formula	symmetry	case	measured	theory	result
NaCdSbS$_{3}$	C2/c	-	-	HSE06	computed smallest direct gap 2.62 eV; computed energy gap including spin-orbit interaction 2.38 eV; computed lowest direct energy gap with spin–orbit effects 2.55 eV
RbZnVCl6	C2	-	-	HSE06	computed smallest direct gap 3.03 eV
NiSc$_{2}$NpO$_{8}$	C2/m	-	-	HSE06	computed smallest direct gap 2.13 eV
HgGaON	Pca2$_{1}$	-	-	HSE06	computed smallest direct gap 1.90 eV; crystallographic density D$_{x}$ 8.94 g/cm^3; formation energy with respect to competing phases 498 meV/atom
K4PaO5	P-1	-	-	r2SCAN	computed smallest direct gap 0.23 eV; computed energy gap including spin-orbit interaction 0.17 eV
Sr2AuN	R-3m	-	-	HSE06	computed smallest direct gap 1.18 eV; computed energy gap including spin-orbit interaction 1.07 eV; computed lowest direct energy gap with spin–orbit effects 1.07 eV
Ba$_{2}$Ce$_{3}$S$_{8}$	C2/m	-	-	HSE06	computed smallest direct gap 2.30 eV; computed energy gap including spin-orbit interaction 2.13 eV
NiPS	Pbcn	-	-	HSE06	computed smallest direct gap 2.03 eV; computed energy gap including spin-orbit interaction 1.93 eV
Na4CoTeO6	P2/c	-	-	r2SCAN+U	computed smallest direct gap 2.62 eV; computed energy gap including spin-orbit interaction 2.59 eV
Rb$_{2}$CrAgH$_{6}$	P$\bar{3}$m1	-	-	HSE06	computed smallest direct gap 3.38 eV
FrSn$_{2}$Cl$_{5}$	I4/mcm	-	-	HSE06	computed smallest direct gap 3.93 eV; computed energy gap including spin-orbit interaction 3.80 eV; computed lowest direct energy gap with spin–orbit effects 3.86 eV
LaCuO3	Pm-3m	-	-	HSE06	computed smallest direct gap 2.27 eV
Li2PbSiS4	I-42m, no. 121	-	band gap = 2.51 eV (tetragonal)	HSE06	computed smallest direct gap 3.10 eV; computed energy gap including spin-orbit interaction 2.14 eV; computed lowest direct energy gap with spin–orbit effects 2.21 eV
CdBeS$_{2}$	I$\bar{4}$2d	-	-	HSE06	computed smallest direct gap 3.56 eV; computed energy gap including spin-orbit interaction 3.55 eV
GaAlTe$_{2}$	I$\bar{4}$2d	-	-	r2SCANh	computed smallest direct gap 2.29 eV; computed energy gap including spin-orbit interaction 2.01 eV; crystallographic density D$_{x}$ 4.51 g/cm^3; formation energy with respect to competing phases 197 meV/atom
K$_{3}$Ta$_{2}$AsS$_{11}$	Cc	at the r²SCAN equilibrium geometry	optical gap = 2.21 eV (powder, electronic absorption spectroscopy)	r2SCANh	computed smallest direct gap 2.81 eV